Computed values

formula & space group & method & colour parameter L* & CIE a* & colour coordinate b* & C*$_{ab}$ \\
\hline
Ga$_3$IrY$_3$Si$_2$ & P-62m, #189 & r²SCAN & 75 & 5 & -3 & 5 \\
Ag$_2$Pt$_2$Ca$_5$ & Cmce, #64 & r²SCAN & 77 & -2 & 6 & 6 \\
Fe$_7$Mn & Im-3m, #229 & r²SCAN & 75 & 1 & 1 & 1 \\
YCu3Ni4O12 & Im-3 & r²SCAN+U & 60 & 9 & 0.00 & 9 \\
CuCa$_3$Ba & Pm-3m, #221 & r²SCAN & 78 & 0.00 & -4 & 4 \\
Rh$_2$InTe$_3$ & P-3m1, #164 & r²SCAN & 77 & -2 & -1 & 2 \\
Al$_4$GaAg$_8$ & Amm2, #38 & r²SCAN & 85 & 2 & -1 & 2 \\
Zn$_3$CoSc$_2$ & R-3m, #166 & r²SCAN & 81 & 2 & 8 & 8 \\
Ni$_5$GeAs$_2$ & Immm, #71 & r²SCAN & 80 & -1 & 13 & 13 \\
Sc4RhZnGa2 & R-3m & r²SCAN & 73 & -1 & 3 & 3 \\
Zn$_4$PdRh$_3$ & I4/mmm, #139 & r²SCAN & 78 & -2 & 2 & 3 \\
Ni$_4$MgCa$_2$Ge$_3$ & P-4m2, #115 & r²SCAN & 81 & 2 & 11 & 11 \\
Ir$_4$VTa$_3$ & P2/m, #10 & r²SCAN & 77 & -1 & -5 & 5 \\
BiPdNb & I4/mmm, #139 & r²SCAN & 76 & 0.00 & 1 & 1 \\
Co$_4$TiSc & F-43m, #216 & r²SCAN & 81 & 3 & 0.00 & 3 \\
Au$_2$Mg$_3$Y$_2$ & C2/m, #12 & r²SCAN & 82 & 1 & 6 & 6 \\